Computed values

r2SCAN+U gives CsTl2CeF6 (space group P21/c) a ΔHf of -3.1 eV atom⁻¹.